First-principles data

At the r²SCAN level, the (10-1) face of ThHf₂O₆ (C2/m) shows a surface ionization energy of 6.77 eV. According to r²SCAN, the (110) face of chalcopyrite zinc germanium diarsenide (I-42d) has a surface ionization energy of 5.18 eV. At the r²SCAN+U level, the (001) surface of Nd2Co(SO4)2(TeO3)2 (P-1) (ending in half a plane of Co over O, from the bulk band edges) (remark: 4f levels left out) shows a surface ionization energy of 6.05 eV. At the r²SCAN+U level, the (10-12) face of Mg₂VO₃ (P-3m1) (Mg₂VO₃ termination above Mg₂VO₃, from the bulk band edges) shows a surface ionization energy of 2.20 eV. According to r²SCAN+rVV10, the (210) face of GaSb₃O₆ (P2₁/c) has a surface ionization energy of 5.98 eV. At the HSE level, the (0001) face of Ba₂CaSi₂O₆ (R-3m) (Si termination above Ba, from the bulk band edges) shows a surface ionization energy of 5.81 eV. At the HSE level, the (100) face of Cu₃V₂O₉(O₂) (C2/m) (2 O termination above 4 Cu, from the bulk band edges) shows a surface ionization energy of 6.57 eV. At the r²SCAN level, a 2D sheet of InSiS₃ shows an ionization energy of 6.25 eV. At the HSE level, the (201) surface of Dy2Be2GeO7 (P-421m) (ending in 2 O over O, from the bulk band edges) (remark: 4f levels left out) shows a surface ionization energy of 7.58 eV. At the r²SCAN level, the (11-20) face of ordered ZnTe₀.₂Se₀.₈ (R3m) (Zn₅TeSe₄ termination above Zn₅TeSe₄, from the bulk band edges) shows a surface ionization energy of 5.12 eV. At the r²SCAN+rVV10 level, the (110) surface of zinc-blende AlAs (F-43m) shows a surface ionization energy of 5.63 eV. Experiment gives AlAs (F-43m) a surface ionisation energy of 6 eV. According to N12-SX, the (100) face of InGa₂Al₃P₆ (C2) (slab thickness = 11.7 Å) has a surface ionization energy of 6.00 eV.